Calculated properties

## IrZn2Ga (No. 194)
r²SCAN results
DOS(EF): 0.46 per eV per atom

## YTa2Ru2 (I4/mmm)
r²SCAN results
DOS(EF): 0.62 per eV per atom

## SrMnAl3 (No. 221)
r²SCAN results
DOS(EF): 0.086 per eV per atom

## La6CO2N2 (No. 12)
r²SCAN results
DOS(EF): 0.38 per eV per atom

## TaVPt14 (No. 123)
r²SCAN results
DOS(EF): 0.94 per eV per atom

## Sr2RhPtZn6 (No. 225)
r²SCAN results
DOS(EF): 0.29 per eV per atom

## Ti10GaSb6 (No. 162)
r²SCAN results
DOS(EF): 0.65 per eV per atom

## Ca2RhZn6 (No. 164)
r²SCAN results
DOS(EF): 0.37 per eV per atom

## Ba2U3S8 (C2/m)
r2SCAN+rVV10 results
DOS(EF): 0.31 per eV per atom

## Ba3Ge4Si2 (No. 12)
r²SCAN results
DOS(EF): 0.37 per eV per atom

## Pd4Pt3Au (No. 12)
r²SCAN results
DOS(EF): 1.39 per eV per atom

## Sr2MgPt3Si4 (No. 115)
r²SCAN results
DOS(EF): 0.38 per eV per atom

## InTi3Te6 (No. 11)
r2SCAN+rVV10 results
DOS(EF): 0.39 per eV per atom

## MgRhAl4 (No. 51)
r²SCAN results
DOS(EF): 0.24 per eV per atom

## La2ScIr3Ge4 (P-4m2)
r²SCAN results
DOS(EF): 0.57 per eV per atom

## Cr2MnB2 (No. 127)
r²SCAN results
DOS(EF): 0.31 per eV per atom

## Mg5RhAu4 (No. 123)
r²SCAN results
DOS(EF): 0.28 per eV per atom

## Mg2Cu3Zn (P63/mmc)
r²SCAN results
DOS(EF): 0.34 per eV per atom

## Hf2NbSi2 (No. 127)
r²SCAN results
DOS(EF): 0.34 per eV per atom

## Mo4SiB (No. 124)
r²SCAN results
DOS(EF): 0.68 per eV per atom

## BaSr8 (No. 139)
r²SCAN results
DOS(EF): 0.78 per eV per atom

## Zr3NbCu2 (P4/mmm)
r²SCAN results
DOS(EF): 1.00 per eV per atom

## Mg2RhGa6 (No. 164)
r²SCAN results
DOS(EF): 0.32 per eV per atom

## Sc3Au11 (Immm)
r²SCAN results
DOS(EF): 0.47 per eV per atom

## Y5ZrZn6 (No. 65)
r²SCAN results
DOS(EF): 0.70 per eV per atom

## ordered TiFeRhIn0.5Ga0.5 (No. 115)
r²SCAN results
DOS(EF): 0.38 per eV per atom

## Sc5TiNi6 (No. 71)
r²SCAN results
DOS(EF): 0.76 per eV per atom

## ScPdAs (No. 189)
r²SCAN results
DOS(EF): 0.13 per eV per atom

## Ba9In4H (No. 87)
r²SCAN results
DOS(EF): 1.18 per eV per atom

## BaAu2P (No. 119)
r2SCAN+rVV10 results
DOS(EF): 0.42 per eV per atom

## Ti5Ga2Sb (No. 140)
r²SCAN results
DOS(EF): 0.78 per eV per atom

## Mn5Fe5Si6 (No. 38)
r²SCAN results
DOS(EF): 0.49 per eV per atom